Computed values

Fm-3m NaF(100) on Fd-3m Gd2Ti2O7(100); r2SCAN+rVV10; work of separation W_sep 0.447 J m⁻²; shortest distance across the interface 2.13 angstrom; interfacial dipole -1.49 eV
antimony telluride (0001)/MgAl2C2(0001); r2SCAN+rVV10; work of separation W_sep 0.482 J m⁻²; shortest distance across the interface 2.92 angstrom; interfacial dipole 0.717 eV
Zr2InN(0001)/holmium nitride (100); r2SCAN+rVV10 (remark: this method failed a lab check: work of separation); work of separation W_sep 1.71 J m⁻²
LaMg(110)/bcc tungsten(110); r2SCAN+rVV10; work of separation W_sep 3.03 J m⁻²; shortest distance across the interface 2.82 angstrom; ΔΦ (LaMg relative to W) -1.62 eV
lanthanum monoselenide (100)/iron(100); r2SCAN+rVV10; work of separation W_sep 1.45 J m⁻²; shortest distance across the interface 2.55 angstrom; ΔΦ (LaSe relative to Fe) -1.47 eV
In(101) on VN(110) (rock salt structure); r2SCAN+rVV10; work of separation W_sep 1.87 J m⁻²; work of adhesion (limited to the metal's work of cohesion) 1.03 J m⁻²; wetting angle 0 °; interface spacing 2.13 angstrom
HfW2(100)/scandium trialuminide (100); r2SCAN+rVV10; work of separation W_sep 4.16 J m⁻²; shortest distance across the interface 2.53 angstrom; ΔΦ (HfW2 relative to ScAl3) -0.275 eV
c-BN(110)/lithium peroxide (10-12); r2SCAN+rVV10; work of separation W_sep 1.38 J m⁻²; shortest distance across the interface 1.49 angstrom; interfacial dipole 1.33 eV
BaMg2P2(10-11)/indium phosphide (100), coincidence cell 4; r2SCAN+rVV10; work of separation W_sep 0.990 J m⁻²; shortest distance across the interface 2.59 angstrom; interfacial dipole -1.36 eV
SrSi6N8(100)/tellurium dioxide (101); r2SCAN+rVV10; work of separation W_sep 1.85 J m⁻²; shortest distance across the interface 1.66 angstrom; interfacial dipole 1.29 eV
potassium zinc fluoride (100)/silicon(100); r2SCAN+rVV10; work of separation W_sep 0.956 J m⁻²; shortest distance across the interface 1.92 angstrom; interfacial dipole -1.60 eV
osmium(0001) coating on δ-MoN-type molybdenum mononitride (0001); r2SCAN+rVV10; work of separation W_sep 3.71 J m⁻²; work of adhesion (limited to the metal's work of cohesion) 3.71 J m⁻²; wetting angle 89 °; interface spacing 1.30 angstrom
phosphorus(010)/copper indium diselenide (101); r2SCAN+rVV10; work of separation W_sep 0.36 J m⁻²; shortest distance across the interface 2.21 angstrom; interfacial dipole -0.48 eV
tungsten disulfide (0001)/rubidium hydride (100); r2SCAN+rVV10; work of separation W_sep 0.246 J m⁻²; shortest distance across the interface 3.43 angstrom; interfacial dipole 0.893 eV
Fm-3m Ag(100) on C2/m In2Si2O7(010), fit 3; r2SCAN+rVV10 (remark: this method failed a lab check: work of separation); work of separation W_sep 1.45 J m⁻²
Fm-3m Ar(111) on P63/mmc WSe2(0001); r2SCAN+rVV10; work of separation W_sep 0.135 J m⁻²; shortest distance across the interface 3.81 angstrom; interfacial dipole -0.0732 eV
platinum digermanide (010)/CuBS2(110); r2SCAN+rVV10 (remark: this method failed a lab check: work of separation); work of separation W_sep 0.91 J m⁻²
rhombohedral alumina(01-12)/aluminum fluoride (01-12); r2SCAN+rVV10; work of separation W_sep 1.54 J m⁻²; shortest distance across the interface 1.72 angstrom; interfacial dipole -3.13 eV
potassium telluride (111)/MgBe2N2(0001); r2SCAN+rVV10; work of separation W_sep 0.290 J m⁻²; shortest distance across the interface 3.08 angstrom; interfacial dipole -0.876 eV
platinum(001) coating on fluorite-type calcium fluoride (111); r2SCAN+rVV10 (remark: this method failed a lab check: a work of adhesion's change between two substrates); work of separation W_sep 0.520 J m⁻²; work of adhesion (limited to the metal's work of cohesion) 0.522 J m⁻²; wetting angle 142 °
aluminum(110)/strontium bismuth tantalate (100), coincidence cell 2; r2SCAN+rVV10 (remark: this method failed a lab check: work of separation); work of separation W_sep 2.56 J m⁻²
tetragonal zirconia(001)/tetragonal lead titanate (100); r2SCAN+rVV10; work of separation W_sep 1.41 J m⁻²; shortest distance across the interface 1.92 angstrom; interfacial dipole 0.81 eV
Fm-3m Ag(110) on Amm2 La4O4Se3(110); r2SCAN+rVV10 (remark: this method failed a lab check: work of separation); work of separation W_sep 1.20 J m⁻²
tin diselenide (0001)/AlInN2(110) [wurtzite (10-10)]; r2SCAN+rVV10; work of separation W_sep 0.743 J m⁻²; shortest distance across the interface 1.92 angstrom; interfacial dipole 0.887 eV